DFT results

We ran PET-OMat-S (machine-learned potential) on rhombohedral IrZnP2 (space group R3m, no. 160) and found that its unit cell volume (hexagonal axes, 12 atoms) is 231.1 Å³ and its volume per atom is 19.26 Å³.